[PET-MAD, harmonic, on a structure that the potential relaxed and DFT didn't] HfSbPS6 (P-1): upper edge divided by lower edge of the lowest-frequency gap in the phonon spectrum computed with a machine-learning force field (1 without a gap) = 1.05, zero-point vibrational energy (ZPVE) from a machine-learning interatomic potential = 41.2 meV per atom, S_vib (298 K, MLIP) = 280.8 J/(mol K)
[PET-OMat, harmonic, on a structure that the potential relaxed and DFT didn't] RuY2O5 (C2/m): upper edge divided by lower edge of the lowest-frequency gap in the phonon spectrum computed with a machine-learning force field (1 without a gap) = 1, zero-point vibrational energy (ZPVE) from a machine-learning interatomic potential = 60.1 meV per atom, S_vib (298 K, MLIP) = 159.2 J/(mol K)
[PET-MAD, harmonic, on a structure that the potential relaxed and DFT didn't] Nb2Sr3As4 (Pmn2_1): upper edge divided by lower edge of the lowest-frequency gap in the phonon spectrum computed with a machine-learning force field (1 without a gap) = 1.03, zero-point vibrational energy (ZPVE) from a machine-learning interatomic potential = 26.0 meV per atom, S_vib (298 K, MLIP) = 343.8 J/(mol K)
[PET-MAD, harmonic, on a structure that the potential relaxed and DFT didn't] Al3NiSiN5 (P-42m): upper edge divided by lower edge of the lowest-frequency gap in the phonon spectrum computed with a machine-learning force field (1 without a gap) = 1, zero-point vibrational energy (ZPVE) from a machine-learning interatomic potential = 98.1 meV per atom, S_vib (298 K, MLIP) = 107 J/(mol K)
[PET-MAD, harmonic, on a structure that the potential relaxed and DFT didn't] MoZr3N6 (Cmc2_1): upper edge divided by lower edge of the lowest-frequency gap in the phonon spectrum computed with a machine-learning force field (1 without a gap) = 1.06, zero-point vibrational energy (ZPVE) from a machine-learning interatomic potential = 74.9 meV per atom, S_vib (298 K, MLIP) = 171 J/(mol K)
[PET-MAD, harmonic, on a structure that the potential relaxed and DFT didn't] Cu3YO6 (P6_3mc): upper edge divided by lower edge of the lowest-frequency gap in the phonon spectrum computed with a machine-learning force field (1 without a gap) = 1.02, zero-point vibrational energy (ZPVE) from a machine-learning interatomic potential = 68.7 meV per atom, S_vib (298 K, MLIP) = 186 J/(mol K)
[PET-OMat, harmonic, on a structure that the potential relaxed and DFT didn't] MnGeBO5 (Pnnm): upper edge divided by lower edge of the lowest-frequency gap in the phonon spectrum computed with a machine-learning force field (1 without a gap) = 1.03, zero-point vibrational energy (ZPVE) from a machine-learning interatomic potential = 87.6 meV per atom, S_vib (298 K, MLIP) = 113.6 J/(mol K)
[a learned potential, harmonic, on a structure that the potential relaxed and DFT didn't] Be2Co3Ge2 (R-3m): upper edge divided by lower edge of the lowest-frequency gap in the phonon spectrum computed with a machine-learning force field (1 without a gap) = 1.06, zero-point vibrational energy (ZPVE) from a machine-learning interatomic potential = 50.0 meV per atom, S_vib (298 K, MLIP) = 163.8 J/(mol K)